{"formula": "Cu2Al", "sg": "Cmcm, no. 63", "xc": "r2SCAN meta-GGA", "N(EF) [per eV per atom]": 0.23}
{"formula": "C4H10CaN2O10", "sg": "C2/c", "case": "holes", "xc": "r2SCAN+SOC", "remark": "The holes are so heavy that they may hop rather than move in bands, which the calculation assumes", "S at carrier concentration 1e+18 cm⁻³ and T = 900 K [uV/K]": 790, "S at carrier concentration 1e+19 cm⁻³ and T = 900 K [uV/K]": 592, "S at carrier concentration 1e+20 cm⁻³ and T = 900 K [uV/K]": 393, "S at carrier concentration 1e+21 cm⁻³ and T = 900 K [uV/K]": 192}
{"formula": "K2CaNpSe4", "sg": "P2/m, no. 10", "xc": "r2SCAN+rVV10", "calculated Eg^dir [eV]": 1.27}
{"formula": "Ni(001) on SnO2(110) (rutile structure)", "xc": "r2SCAN+rVV10", "remark": "this method failed a lab check: a work of adhesion's change between two substrates", "ideal work of separation (W_sep) [J/m²]": 2.04, "Wad (capped at 2γ_metal) [J/m²]": 2.04, "Young's contact angle [°]": 108}
{"formula": "chalcopyrite-type zinc tin antimonide", "case": "(110) facet, terminated by Sb over ZnSn, from the bulk band edges", "xc": "r2SCAN+rVV10", "E_vac − E_VBM [eV]": 4.64}
{"formula": "cubic Li2Te(110) on a cubic BAs(110) substrate", "xc": "r2SCAN+rVV10 with HSE06 band edges", "valence band offset Ev(Li2Te) − Ev(BAs) [eV]": -1.52, "conduction band offset Ec(Li2Te) − Ec(BAs) [eV]": -0.359}
{"formula": "Ca2YMoO6", "sg": "C2/m, no. 12", "xc": "r2SCAN+U", "me* [m_0]": 1.30}
{"formula": "dicesium hexachloroplutonate", "sg": "P-3m1, no. 164", "case": "(11-20) in-plane biaxial strain of +1.6%", "xc": "DFT (PBEsol)", "(11-20) out-of-plane strain [%]": -0.901}
{"formula": "Ca2Cu2Ga", "sg": "Immm, no. 71", "xc": "r2SCAN meta-GGA", "average Bader volume of Ca [Å^3]": 14.9, "average Bader volume of Cu [Å^3]": 22.4, "average Bader volume of Ga [Å^3]": 27.8}
{"formula": "GST124", "sg": "Pbam, no. 55", "xc": "r2SCAN+rVV10", "remark": "may be too low, without LO-TO splitting", "frequency of the highest phonon mode [cm^-1]": 185}
{"formula": "Tl2Pu2Br7", "sg": "Cmmm, no. 65", "xc": "r2SCAN+rVV10", "electronic density of states N(EF) with SO coupling [per eV per atom]": 0.85}
{"formula": "HfTaFe2", "sg": "P4/mmm", "xc": "r2SCAN meta-GGA", "average volume per atom [A^3/atom]": 14.8}